Calculated properties

At the HSE06 level, Al4Pt6CaSr in P6/mmm, No. 191 shows a calculated electronic band gap of 0.0 eV. At the r2SCAN shifted to the HSE06 gap level, K2LiFeH6 in P-3m1 shows a refractive index in the long-wavelength limit of 1.65, an electronic contribution to the dielectric constant of 2.73, a RI at 589 nm of 1.68, a birefringence Δn at long wavelengths of 0.055, a double refraction for 589 nm light of 0.064 and a V_d of 33. At the HSE06 level, HgTlNa2F8 in P-1, No. 2 shows a maximum magnitude of the atomic-sphere moment μ(Hg) of 0.35 μB and a maximum magnitude of the atomic-sphere moment μ(F) of 0.17 μB. According to HSE03, Ca6SiGeO2 in P4/mmm, No. 123 (superlattice period 1 + 1) has a mean atomic volume of 21 Å³/atom. At the r²SCAN level, BaSrBeAs2 in Cmc21 shows a lowest q = 0 optical phonon frequency ν_opt (minus sign if imaginary) of 48.46 cm-1. In the lab, unstrained Mg2SiO4 (forsterite, Pnma) shows a band gap of 8.7 eV (300 K, normal-incidence specular reflectance). At the HSE06 level, Mg2SiO4 in P-3m1, No. 164 (biaxially strained by +3% in the (0001) plane, cell otherwise fixed) shows a calculated minimum direct band gap of 6.248 eV. At the r²SCAN level, Mo2Y5C7 in Cmmm, No. 65 shows a shear modulus of elasticity of 82.4 GPa, a Young's modulus of elasticity of 209 GPa, a Poisson ratio of 0.27, a density of 5.85 g/cm3, a bulk modulus of 148 GPa and an elastic anisotropy index Aᵁ of 1.1. According to r²SCAN, Rh2AuSn2 in P4/mbm has a shortest Rh–Sn distance of 2.65 angstrom and a shortest Rh–Au distance of 2.88 angstrom.